- MgS (space group F-43m, no. 216): the study of doping limits (r2SCAN, against HSE06's band edges) p-type doping limit above the valence-band top 0.56 eV, n-type doping limit below the conduction-band bottom -0.617 eV
- Pb<sub>2</sub>(BO<sub>3</sub>)Br (space group P321, no. 150): DFT-r2SCAN electron mass (in the ab plane) 1.0 m_e, electron mass (along c) 0.69 m_e
- Er<sub>2</sub>Ge<sub>2</sub>O<sub>7</sub> (space group P4<sub>1</sub>2<sub>1</sub>2, no. 92), V<sub>O</sub>, at (0.03, 0.08, 0.87) on the 8b Wyckoff position: r2SCAN with HSE06 band edges (remark: further charges may be stable) zero phonon line (hole capture at charge +1) 3.02 eV, relaxation energy (hole capture at charge +1) 2.39 eV, mean phonon energy (hole capture at charge +1) 30 meV, lower bound on the Huang Rhys factor (hole capture at charge +1) 79.8, classical barrier to nonradiative capture (hole capture at charge +1) 0.04 eV
- CeIr<sub>2</sub>B<sub>2</sub> (space group Fddd, no. 70): DFT-r2SCAN log moment slope with log volume 0.59, hydrostatic bulk modulus 193 GPa
- Ca<sub>0.5</sub>Sr<sub>1.5</sub>SiO<sub>4</sub> (space group P2<sub>1</sub>/c, no. 14), random mixed crystal: DFT-HSE06 calculated band gap 6.36 eV
- ZnSiN2 (space group R3m): DFT-r2SCAN volume 10.5 Å³/atom
- Ga<sub>3</sub>Al<sub>3</sub>As<sub>4</sub>Sb<sub>2</sub> (space group P3m1, no. 156): PET-OMAD-S (machine-learned potential) (remark: without LO-TO splitting) highest zone-center phonon 356 cm-1
- Pd<sub>3</sub>Au<sub>2</sub>In<sub>2</sub> (space group R-3m, no. 166): DFT-r2SCAN mean Bader charge (Pd) -0.30 e, mean Bader charge (Au) -0.38 e, mean Bader charge (In) 0.82 e
- Ru<sub>4</sub>CuAl<sub>5</sub> (space group P4/mmm, no. 123): DFT-r2SCAN elastic constant (C11) 311 GPa, elastic constant (C12) 152 GPa, elastic constant (C13) 130 GPa, elastic constant (C33) 332 GPa, elastic constant (C44) 120 GPa, elastic constant (C66) 136 GPa
- BaSrMgAsP (space group Cmc2<sub>1</sub>, no. 36): r2SCAN+rVV10 bulk over shear modulus 1.57, longitudinal sound speed 4.49 km/s, transverse sound speed 2.64 km/s, mean sound speed 2.92 km/s, Debye temperature 282 K, minimum lattice thermal conductivity 0.57 W/(m K)
- CuC<sub>2</sub>N<sub>2</sub>Se<sub>2</sub> (space group P-1, no. 2): rVV10 volume 19.0 Å³/atom
- Y<sub>2</sub>Mg<sub>2</sub>O<sub>5</sub> (space group P-3m1, no. 164): DFT-r2SCAN calculated least direct gap 4.49 eV